Simulation summary

rubidium sodium iridium chloride RbNaIrCl6 (No. 149) by r2SCAN+rVV10 => electron effective mass in the ab plane 10 mₑ
gold copper antimonide AuCu4Sb (No. 216) by HSEsol => lowest Γ-point phonon frequency excluding acoustic modes (imaginary reported as negative) 23.96 1/cm
Ba2SiTe4 (No. 11), Fe at an interstitial site (Fe_i) by r2SCAN+rVV10, against HSE06's band edges => position of the defect's donor level below E_CBM 0.51 eV, acceptor level above the VBM 1.37 eV, depth of the defect's deepest level from the nearer band edge 0.51 eV
Ca2Ti3O8 (C2/m), at 300 K by DFT-r2SCAN => frequency at 50% cumulative lattice thermal conductivity 67 1/cm, frequency at 90% cumulative lattice thermal conductivity 244 1/cm
NH5VSe2O7 (P21/m) by r2SCAN+U => K/G 2.12, longitudinal sound velocity vL 4.33 km/s, transverse speed of sound 2.33 km/s, average sound velocity 2.60 km/s, Debye temperature TD 356 K, glass limit of κ_lat 1.1 W m⁻¹ K⁻¹
CuHg2AlTe4 (Pmn21) by r2SCAN+rVV10 => magnetic moment per atom 0.0 μB/atom
Ba-Au compound Ba6Au5 (No. 71) by DFT-r2SCAN => interband contribution to ε2 at 3 eV 2.8, interband contribution to ε2 at 5 eV 5.4
amorphous Sb30Se70 by r2SCAN+rVV10 (remark: a learned potential made the glass) => mean coordination 2.49, energy of formation from the elements -0.103 eV atom⁻¹
CdC2O4·3H2O (No. 2) by r2SCAN+rVV10 and r2SCAN => Fröhlich polaron constant α of conduction electrons 9.45, average LO phonon energy 56 meV
CaZnFeAs2O10 (No. 2) by r2SCAN+U => electric field gradient (EFG) Vzz at calcium nuclei -6.01 ×10²¹ V/m², Ca quadrupolar asymmetry parameter ηQ 0.47, unsigned quadrupole coupling constant (QCC) of Ca 5.93 MHz, highest-frequency Ca NQR line 1.24 MHz, electric field gradient (EFG) Vzz at zinc nuclei 9.11 ×10²¹ V/m², Zn quadrupolar asymmetry parameter ηQ 0.97
Sr-Ir-Cu compound Sr2IrCu (No. 160) by DFT-PBEsol => formation energy per atom -0.1 eV atom⁻¹
ZnBaP2O7 (No. 2), Li substituting for Zn (Li_Zn) by DD-RSH-CAM (remark: further charges may be stable) => (0/−) CTL above the VBM 2.42 eV, (0/−) CTL below the CBM 6.55 eV
ThNF (R-3m) by DFT-r2SCAN => mh* (ab plane) 0.74 mₑ
lutetium selenide Lu5Se4 (No. 166) by DFT-r2SCAN => mass density 9.40 g/cm³, formation energy ΔEcp relative to the most competing phases 55 meV atom⁻¹, atomization energy per atom 5.08 eV atom⁻¹, N(EF) 0.48 per eV per atom
silver uranium bromide Ag2UBr6 (No. 148) by r2SCAN+U => calculated smallest valence-to-conduction band separation at the same k-point 1.52 eV, calculated Eg (with SOC) 1.28 eV
As2Te2Se (No. 166) by HSE06+D3 => volume 25 Å³/atom